When Cu2Fe3Nb(PO4)6 [P1, No. 1] is calculated with r²SCAN+U, the formation enthalpy is -2.19 eV atom⁻¹. When Na3LiH4S4 [P1, No. 1] is calculated with GGA-PBEsol, the me* is 0.43 m₀. When BaBi2O6 [P-31m, No. 162] is calculated with DFT-LDA (remark: doubtful: it includes the strain energy of another functional's geometry), the formation enthalpy is -1.67 eV atom⁻¹. We ran r2SCAN meta-GGA on Cs2Mo3O10 [C2/c, No. 15] and found that its elastic shear modulus is 8.3 GPa, its Young modulus is 22.0 GPa, its Poisson's ratio is 0.33, its calculated density is 4.05 g/cm3, its B is 20.5 GPa and its elastic anisotropy (universal index) is 1.3. When C12H14MnN4O14 [P-1, No. 2] is calculated with r²SCAN+rVV10+SOC, the magnetic moment is 0.11 μ_B/atom. When HfSnSi2O7 [C2, No. 5] is calculated with r2SCAN meta-GGA, the volume per atom is 12.7 Å³ per atom. We ran r²SCAN+U+rVV10 on Ag5CuBr8 [I-4] and found that its nearest-neighbour Cu–Br distance is 2.45 angstrom and its nearest-neighbour Ag–Br distance is 2.70 angstrom. When Rb2AgU2S6 [C2/m, No. 12] is calculated with r²SCAN+rVV10, the me* is 6.10 m₀. When BaCa2Te3 [P-3m1, No. 164] is calculated with r²SCAN+rVV10, the magnetic moment is 0.00 μ_B/atom. When rock-salt SnP [Fm-3m] is calculated with r2SCAN meta-GGA, the mean Sn Bader volume is 19.6 Å³ and the mean P Bader volume is 23.2 Å³. We ran r2SCAN meta-GGA on LaY2Mg [P4/mmm, No. 123] and found that its L* (CIELAB colour) is 81, its color coordinate a* is -1, its b* value is -4 and its CIELAB chroma is 4. When CsYGeBr6 [P312, No. 149] is calculated with r²SCAN+rVV10, the in-plane (ab) hole effective mass is 16 m₀ and the hole effective mass along [001] is 43 m₀. We ran r2SCAN meta-GGA on PdAgAuSe [Amm2, No. 38] (1 + 1 superlattice) and found that its formation enthalpy is -0.08 eV atom⁻¹. We ran r2SCAN meta-GGA on Li5GeP3 [P21/c, No. 14] and found that its conduction-band density-of-states effective mass is 2.0 m₀, its conduction band effective density of states Nc at 300 K is 7.1e+19 cm⁻³, its energy separation between the two lowest conduction bands is 0.00 eV, its hole effective mass is 0.76 m₀, its density of states effective mass of holes is 1.1 m₀ and its effective density of states in the valence band at 300 K is 2.8e+19 cm⁻³. When La2MgRuO6 [R-3] is calculated with r²SCAN and HSE06, the static εr is 26.1. We ran GGA-PBEsol on Cu2NiAl3 [P4/mmm, No. 123] (on the lattice of Ru2NiAl3) and found that its DOS within ~0.2 eV of EF is 0.216 states/eV per atom. We ran r2SCAN meta-GGA on a-Mo–Si–B–N (58 at.% Mo, 12 at.% Si, 6 at.% B and 24 at.% N) (remark: a learned potential made the glass; this method failed its lab check) and found that its total thermal conductivity at 600 K is 8.54 W/(m K). When MgGa2Te4 [P-42m, No. 111] is calculated with r²SCAN+rVV10, the nearest-neighbour Ga–Te distance is 2.65 angstrom and the nearest-neighbour Mg–Te distance is 2.77 angstrom. When Zr2CoAu [Amm2, No. 38] is calculated with r2SCAN meta-GGA, the principal EFG component Vzz at the Co site is 4.89 ×10²¹ V/m², the asymmetry parameter η of the Co EFG tensor is 0.85, the size of the Co NMR quadrupolar coupling CQ is 49.7 MHz and the highest NQR transition frequency for Co is 9.82 MHz. When FrTl2F7 [Cmmm, No. 65] is calculated with r²SCAN shifted to the HSE06 gap, the direct optical absorption onset E_onset at 1 μm⁻¹ is 4.41 eV, the calculated blueshift of the absorption onset from the bandgap is 0.64 eV, the direct optical absorption onset E_onset at 10 μm⁻¹ is 5.00 eV, the direct optical absorption coefficient α at λ = 589 nm is 0.00 per μm and the photovoltaic efficiency limit of a 0.5 μm film from direct optical transitions is 0.0 %. We ran r²SCAN with HSE06 band edges on the point defect V_B in CuHg2BS4 [I-4, No. 82] (in the growth that favours it most) and found that its E_form at the VBM (q = +3) is 1.75 eV, its E_form at the VBM (q = +1) is 1.76 eV, its E_form at the VBM (q = -1) is 2.84 eV and its E_form at the VBM (q = -3) is 4.65 eV. When YPbSn [Cmcm, No. 63] is calculated with r2SCAN meta-GGA, the real part ε1 of the complex permittivity for 633 nm light is -7.9 and the Im(ε) at 633 nm is 19. We ran r2SCAN meta-GGA on LaNiGe3 [I4mm, No. 107] and found that its volume per atom is 18.8 Å³ per atom. We ran r²SCAN+rVV10 on a Pt2Si(112) [I4/mmm]/Y2Ti2O7(110) [Fd-3m] stack (remark: this method failed a lab check: work of separation) and found that its interfacial work of separation is 1.10 J/m2. We ran r2SCAN meta-GGA on the (11-21) surface of hexagonal Pd2Ge [P-62m] (remark: on the second side of (11−21), with the saddle 0.64 eV below the gas) and found that its ΔE‡_diss from H2S(g) (r²SCAN) is 0.00 eV. When the point defect V_S in ordered ZnTe0.8S0.2 [Imm2, No. 44] (in the growth that favours it most) is calculated with r²SCAN+rVV10 with HSE06 band edges, the defect formation enthalpy with the Fermi energy at midgap is 1.64 eV. We ran Stillinger-Weber (force field) on CdZn3S3Te [P3m1, No. 156] (+1.5% uniaxial strain along [1-100]) and found that its volume per atom is 23.4 Å³ per atom. We ran r²SCAN+rVV10 on a-Si–As–Te–S (26 at.% Si, 14 at.% As, 48 at.% Te and 12 at.% S) (remark: a learned potential made the glass) and found that its mean Born effective charge (BEC) on arsenic atoms is 0.12 e, its mean Born effective charge (BEC) on sulfur atoms is -1.74 e, its mean Born effective charge (BEC) on silicon atoms is 2.02 e and its mean Born effective charge (BEC) on tellurium atoms is -0.71 e. When SrCo2V2O8 [I41cd, No. 110] is calculated with HSE06 hybrid DFT, the calculated energy band gap is 3.73 eV. We ran MACE-MPA-0 (machine-learned potential) on Ni2As [Fm-3m, No. 225] (remark: without LO-TO splitting) and found that its ω_max(Γ) is 241 cm-1. We ran HSE06, as a correction to r²SCAN on the Na2GeSeS2 (100) surface [Cmc21, No. 36] (against: water) and found that its surface ionization energy (HSE06) is 5.50 eV and its surface electron affinity χ calculated with HSE06 is 2.32 eV. We ran r²SCAN+rVV10 on SrBi2O4 [C2/m, No. 12] and found that its pressure coefficient dω/dp of the highest optical phonon is 0.9 cm-1/GPa, its −d ln ω_max/d ln V is 0.03, its lowest mode gamma of vibrations at 50 cm-1 or higher is -0.42 and its bulk modulus (K) is 26 GPa.